* Sr3SnS (Pnma), interstitial H: r2SCAN, against HSE06's band edges acceptor level of interstitial hydrogen above the valence-band maximum 0.40 eV, deepest defect level measured from the nearest band edge 0.40 eV